Simulation summary

Within LAK, cadmium on the silicon site (site 2 of 2) in 4H-SiC (1 in 16) (remark: doubtful: the moment doesn't fit the electron count, so bands are partly filled on this k-mesh) is found to have a total spin moment per cell of 0.625 Bohr magnetons and a highest spin moment of any atom of 0.093 Bohr magnetons.
Tungsten on the barium site in NiAs-type BaO (1 in 18) was studied in PBEsol (remark: doubtful: the moment doesn't fit the electron count, so bands are partly filled on this k-mesh), where its total spin moment per cell equals 2.5 Bohr magnetons and its highest spin moment of any atom equals 0.713 Bohr magnetons.
A neutral Rb vacancy in Rb3OI (P63/mmc) (30-atom cell) was studied in r2SCAN, where its total spin moment per cell equals 1 Bohr magnetons and its highest spin moment of any atom equals 0.349 Bohr magnetons.
Within r2SCAN+rVV10, a neutral missing rubidium atom in Rb2VF4 (#139) (28-atom cell) (remark: doubtful) is found to have a total spin moment per cell of 0.114 Bohr magnetons and a highest spin moment of any atom of 2.225 Bohr magnetons.
Within r2SCAN+rVV10, a neutral Mg vacancy in MgZn3Se4 (P-43m) (32-atom cell) (remark: doubtful: the moment doesn't fit the electron count, so bands are partly filled on this k-mesh) is found to have a total spin moment per cell of 0.886 Bohr magnetons and a highest spin moment of any atom of 0.110 Bohr magnetons.
Iron on the lead site (3-fold site) in tetragonal Pb3O4 (1 in 12) was studied in r2SCAN, where its total spin moment per cell equals 4 Bohr magnetons and its highest spin moment of any atom equals 3.337 Bohr magnetons.
Aluminum on the sulfur site (site 2 of 3) in TiS3 (#11) (1 in 24) was studied in r2SCAN+rVV10 (remark: doubtful), where its total spin moment per cell equals 0.999 Bohr magnetons and its highest spin moment of any atom equals 0.267 Bohr magnetons.
Within PBEsol, C substituting for N (4-fold site) in NaN3 (R-3m) (1 in 39) is found to have a total spin moment per cell of 1 Bohr magnetons and a highest spin moment of any atom of 0.247 Bohr magnetons.
A neutral missing oxygen atom (3-fold site) in Ni4ZnO8 (#166) (26-atom cell) was studied in HSE06 (remark: not the ground state), where its total spin moment per cell equals 6 Bohr magnetons and its highest spin moment of any atom equals 1.719 Bohr magnetons.
Within r2SCAN, a neutral Zn vacancy (site 2 of 2) in Mg3HgZn2Te6 (P3m1) (36-atom cell) (remark: doubtful: the moment doesn't fit the electron count, so bands are partly filled on this k-mesh) is found to have a total spin moment per cell of 1.556 Bohr magnetons and a highest spin moment of any atom of 0.280 Bohr magnetons.
Within PBEsol, a neutral missing potassium atom in K2MnSe2 (#72) (30-atom cell) (remark: not the ground state) is found to have a total spin moment per cell of 29 Bohr magnetons and a highest spin moment of any atom of 4.170 Bohr magnetons.
Within PBEsol, a neutral P vacancy (site 1 of 2) in Sr8AuP5 (I-4) (28-atom cell) is found to have a total spin moment per cell of 1 Bohr magnetons and a highest spin moment of any atom of 0.085 Bohr magnetons.